DFT results

formula & symmetry & functional & result \\
\hline
monoclinic Sc₆P₃TeS₂ & C2/m, #12 & r2SCAN & bulk modulus 93 GPa \\
orthorhombic GaYBa₂Te₅ & Cmc2₁, #36 & r2SCAN & lattice thermal conductivity along a at 300 K by the Boltzmann equation in r2SCAN 2.24 W/(m K); lattice thermal conductivity along b at 300 K by the Boltzmann equation in r2SCAN 0.51 W/(m K); lattice thermal conductivity along c at 300 K by the Boltzmann equation in r2SCAN 0.77 W/(m K); free path beyond which half of the heat is carried at 300 K by the Boltzmann equation in r2SCAN 20.1 nm; mean lattice thermal conductivity with one isotope of each element at 300 K by the Boltzmann equation in r2SCAN 1.18 W/(m K); share of the heat-carrying phonons' scattering that is by four-phonon collisions at 300 K by the Boltzmann equation in r2SCAN 8.3 % \\
IrRhIn2 & Pmmm & BLYP & calculated band gap 0.00 eV \\
orthorhombic MoCu₂O₄ & Fddd, #70 & r2SCAN + spin-orbit coupling & valence spin splitting 0.00 meV; valence spin splitting coefficient α 0.00 eV Å; conduction spin splitting 0.00 meV; conduction spin splitting coefficient α 0.00 eV Å \\